Computed values

- MoFeIn (No. 107): DFT-PBE (remark: another spin order may be lower) magnetic moment 1.40 μB per formula unit